First-principles data

DFT-PBE gives LaBr2 (lanthanum(II) bromide) [P63/mmc] a total spin moment of 1.00 μB per formula unit.
r2SCAN+U gives NaV2O4 [Pmm2] (remark: the magnetic order is undecided) a total spin moment of 3.00 μB per formula unit.
r2SCAN+rVV10 gives NaCrP [P4/nmm] a total spin moment of 0.00 μB per formula unit.
r2SCAN+rVV10 predicts that CsLiSn2 [P63/mmc] has a total spin moment of 0.00 μB per formula unit.